First-principles data

Task: estimate the LDA result for LaTiSiGe2 (space group I-4m2).
Answer: energy of formation -0.6 eV per atom